DFT results

PBE+D3(BJ) run on HfPtTe4 in P2/m finished: volume of the unit cell (Z = 1) = 160.8 Å³, volume per atom = 26.80 Å³
r2SCAN run on AgSi23O48 in P1 finished: volume of the unit cell (72 atoms) = 921.6 Å³